r2SCAN meta-GGA predicts that hexagonal ScPd6Si2 (P-62m) has a unit cell volume (9 atoms) of 133.9 Å³ and a volume per atom of 14.87 Å³.

DFT (PBEsol) predicts that Pd (R-3m) has a volume of the conventional unit cell (hexagonal axes) of 131.3 Å³, a number of atoms in the cell of 9 and a volume per atom of 14.59 Å³.